Simulation summary

Calculations on BaCu2(BO3)2 (I-42m) with HSE yield an average altermagnetic splitting ⟨ΔE⟩ from HSE06 of 0.007 eV.